First-principles data

[GGA-PBE] ZrTiSi2 (zirconium titanium silicide) (space group Cmmm, No. 65): conventional cell volume = 131.2 Å³, number of formula units Z = 2
[r2SCAN+rVV10] Bi2Th3O7Se2 (space group R-3m, No. 166): unit-cell volume (hexagonal axes) = 1526 Å³, number of atoms in the cell = 84
[r²SCAN] Pb6O(BO3)3F (space group Pbcm, No. 57): unit cell volume (80 atoms) = 1320 Å³
[PET-OMat-S (machine-learned potential)] CuPt-ordered InGaSb2 (space group R3m): unit cell volume (hexagonal axes) = 399.8 Å³, number of atoms in the cell = 12
[PET-OMat-S (machine-learned potential)] AsF3 (space group P6_3/mmc, No. 194): unit cell volume = 88.25 Å³, number of atoms in the cell = 8, volume per atom = 11.03 Å³
[LDA] MgAg6Zn (space group P4/mmm): unit cell volume = 126.9 Å³, number of formula units Z = 1
[AM05] Na6CSe (space group R-3m): unit cell volume (hexagonal axes) = 653.6 Å³, number of atoms in the cell = 24, volume per atom = 27.23 Å³
[r²SCAN] Lu2O2(SO3) (space group Cc): volume of the unit cell = 391.4 Å³, number of formula units Z = 4, volume per atom = 12.23 Å³
[r²SCAN] W3MoC4 (tungsten molybdenum carbide) (space group Pmm2, No. 25): unit cell volume (8 atoms) = 83.17 Å³
[MACE-MPA-0 (machine-learned potential)] Cu2ZnSnSe4 (space group I-42m): cell volume = 382.8 Å³, number of formula units Z = 2, volume per atom = 23.92 Å³
[r2SCAN+D3(BJ)-ATM] SrLa2ZnO5 (strontium lanthanum zinc oxide) (space group I4/mcm, No. 140): volume of the conventional unit cell (36 atoms) = 529.0 Å³
[GGA-PBEsol] Na2Hf2O5 (sodium hafnium oxide) (space group C2/m, No. 12): volume of the conventional unit cell = 296.3 Å³, number of atoms in the cell = 18
[r²SCAN] Mg4GeTeSe4 (space group I4/m, No. 87): conventional cell volume = 439.7 Å³, number of formula units Z = 2
[PET-MAD-S 1.6 (machine-learned potential)] In4GaP3Sb2 (space group Imm2, No. 44): volume of the unit cell = 559.7 Å³, number of formula units Z = 2
[r²SCAN] CuPt-ordered InGaP2 (space group R3m, No. 160): unit cell volume (hexagonal axes, 12 atoms) = 275.8 Å³, volume per atom = 22.98 Å³
[LDA] ZnGeTe (space group P3m1, No. 156): cell volume V = 64.44 Å³, number of formula units Z = 1
[PET-OMAD-S (machine-learned potential)] Sn2Zr3CGe4 (space group Imm2): volume of the conventional unit cell = 500.4 Å³, number of formula units Z = 2, volume per atom = 25.02 Å³
[SevenNet-l3i5 (machine-learned potential)] TiNb2CoIr2Al6 (space group Cmmm) (remark: doubtful: it relaxed to a cell whose proportions differ from the given one's by over 8%): volume of the conventional unit cell = 358.5 Å³, number of atoms in the cell = 24
[SevenNet-0 (machine-learned potential)] GaAl3As4 (gallium aluminum arsenide) (space group Pmm2, No. 25): unit cell volume = 188.6 Å³, number of atoms in the cell = 8
[GGA-PBEsol] Cd5CrNi2O8 (cadmium chromium nickel oxide) (space group P4/mmm, No. 123): unit-cell volume = 190.2 Å³, number of formula units Z = 1
[GGA-PBE] ZnSiN2 (space group P3m1, No. 156): conventional cell volume (4 atoms) = 43.05 Å³
[PET-OMat-S (machine-learned potential)] BaPb2Sb2 (space group Cmc21): volume of the unit cell (20 atoms) = 741.5 Å³, volume per atom = 37.08 Å³
[r²SCAN] ZrTaNb2N4 (zirconium tantalum niobium nitride) (space group P3m1, No. 156): volume of the unit cell = 89.33 Å³, number of atoms in the cell = 8
[r2SCAN+rVV10] SnSe2 (tin selenide) (space group R-3m, No. 166): cell volume V (hexagonal axes) = 478.1 Å³, number of atoms in the cell = 18
[r²SCAN] NiRhF6 (space group P-31c): cell volume (16 atoms) = 182.6 Å³
[r2SCAN+SOC] Ag2AuNTe4 (space group P-42_1m, No. 113): volume of the unit cell (Z = 2) = 430.6 Å³
[GGA-PBEsol] intermetallic Fe3Pt4Ni5 (space group Pmmm, No. 47): unit cell volume (Z = 1) = 148.2 Å³
[r2SCAN+rVV10] Rb2CrCl4 (rubidium chromium chloride) (space group P2_1/c, No. 14): volume of the conventional unit cell (Z = 2) = 415.0 Å³
[r²SCAN] Heusler Ni2HfAl (space group Fm-3m, No. 225): unit cell volume (16 atoms) = 220.6 Å³
[HSE06] InAl4N3As2 (space group R3m): volume of the unit cell (hexagonal axes) = 473.1 Å³, number of atoms in the cell = 30
[GGA-PBE] TiNi3 (space group R-3m): cell volume (hexagonal axes, Z = 15) = 705.6 Å³
[MACE-MPA-0 (machine-learned potential)] Fe3C (iron carbide) (space group Pnma, No. 62): unit cell volume (Z = 4) = 152.5 Å³